## monoclinic EuV₂O₆ (C2/m)
r2SCAN results
calculated band gap of the insulating spin channel: 3.65 eV

## Ag7NiF12 (R-3)
r2SCAN+U results
calculated band gap of the insulating spin channel: 2.20 eV

## tetragonal LiEuUF₈ (I-4)
r2SCAN+U results
calculated band gap of the insulating spin channel: 5.70 eV